compound	symmetry	case	method	remark	result	experiment
P63/mmc Ti2AlN(0001) on Pnma Sb2Se3(101)	-	-	r²SCAN+rVV10 with HSE06 band edges	this method failed a lab check: a barrier's change between two metals on one substrate	electron barrier 0.74 eV; hole barrier 0.60 eV	-
Ag2 O6 Te1 Zr1	Fm-3m	-	r²SCAN	-	nearest neighbours (Te–O) 1.91 Å; nearest neighbours (Zr–O) 2.07 Å; nearest neighbours (Ag–O) 2.82 Å	-
L12 Pt3Ag	-	-0.8% axial strain in the [001] direction	LDA	-	lowest optical phonon at the zone centre (negative if imaginary) 125.0 cm⁻¹	-
Pm-3m LaPd3(100) on top of Fm-3m ScSb(100)	-	-	r²SCAN+rVV10	-	work of separation 3.02 J/m²; shortest distance across 2.78 Å; contact potential 0.55 eV	-
Y2Fe7	R-3m	-	r²SCAN	-	shear modulus 54.1 GPa; Young's modulus 139 GPa; Poisson ratio 0.29; density 6.77 g/cm³; hydrostatic bulk modulus 108 GPa; universal anisotropy index 0.09	-
PbFCl-type PrOCl	P4/nmm	at 600 K	r²SCAN	-	lattice thermal conductivity (a) 3.7 W/(m K); lattice thermal conductivity (b) 3.7 W/(m K); lattice thermal conductivity (c) 1.1 W/(m K)	-
Hf1 O4 Zr1	Pban	-	r²SCAN	-	formation energy -3.73 eV per atom	-
Mg1 Sc2 Te6 W1	P-1	-	r²SCAN+rVV10	-	formation energy -0.91 eV per atom	-
Al2 As5 Ga1 In3 P1	Cm	-	r²SCAN	-	lattice constant a 13.72 Å; lattice constant b 4.136 Å; lattice constant c 11.71 Å; density 4.828 g/cm³; mean distance to the nearest neighbour 2.471 Å; β of the conventional cell 115.3 °	-
B2 P1 Sb1	R3m	-	PBEsol	-	lowest optical phonon at the zone centre (negative if imaginary) 81.08 cm⁻¹; mean lattice thermal conductivity at 300 K 113.9 W/(m K); lattice thermal conductivity across the c axis at 300 K 147.1 W/(m K); mean lattice thermal conductivity at 300 K with a single isotope of each element 135.1 W/(m K)	-
In4 Pb1 Sn3 Te4	Pm	-	BEEF-vdW	doubtful: it includes the strain energy of another functional's geometry	formation energy -0.14 eV per atom	-
Cu1 Ir1 Sc2	P4/mmm	-	r²SCAN	-	colour CIELAB (L*) 72; colour CIELAB (a*) 2; colour CIELAB (b*) 8; colour CIELAB (C*) 8	-
Hf3 Sb1 Ta1	C2/m	-	r²SCAN	-	states at the Fermi level 0.76 per eV per atom	-
Co2AlGe	Fm-3m	-	BEEF-vdW	-	magnetic moment 0.30 μB per atom	-
Pnma Co2Si(101) on top of P42/mnm SnO2(110)	-	-	r²SCAN+rVV10	-	shortest distance across 1.81 Å; interface dipole -1.20 eV	-
NbGe2	I4/mmm	-	HSE06	-	lowest optical phonon at the zone centre (negative if imaginary) 156.2 cm⁻¹	-
Cu1 Ge1 Te4	C2/m	-	r²SCAN+rVV10	-	absorption of a small sphere in water (400 to 700 nm) 18 μm²/μm³; absorption of a small sphere in water (700 to 1350 nm) 1.8 μm²/μm³	-
Au1 In1 Pt1 Sr1	R3m	neutral strontium vacancy, 32-atom supercell, referenced to the pure elements	PBEsol	-	formation energy 3.56 eV	-
Al3 Ge3 Sc1	R-3	-	r²SCAN	-	states at the Fermi level per eV per atom of its element (Sc 3d) 0.36; states at the Fermi level per eV per atom of its element (Al 3p) 0.059; states at the Fermi level per eV per atom of its element (Ge 4s) 0.015; states at the Fermi level per eV per atom of its element (Ge 4p) 0.093	-
SrTa2O6	C2/m	+1.5% biaxial strain in the (100) plane	HSE06	-	calculated band gap 5.68 eV	unstrained SrTa2O6 (phase not stated): band gap = 4.4 eV (powder)
Mo1 Na1 O7 P2	P21/c	-	r²SCAN+U	-	elastic constant (C46) -14.1 GPa	-
Pm-3m Pd3Sn(110) on top of C2 BaTi2O5(10-1)	-	-	r²SCAN+rVV10	this method failed a lab check: work of separation	work of separation 1.26 J/m²	-
Cl8 Mn2 Pd1	C2/m	-	r²SCAN+U+rVV10	-	mean Bader basin volume (Mn) 10.8 Å³; mean Bader basin volume (Pd) 18.7 Å³; mean Bader basin volume (Cl) 29.1 Å³	-
Cd1 Cu2 Ge1 Se4	Pmn21	cadmium vacancy, optimal growth conditions for forming the defect	r²SCAN with HSE06 band edges	further charges may be stable	formation energy with Fermi level in mid gap 1.10 eV	-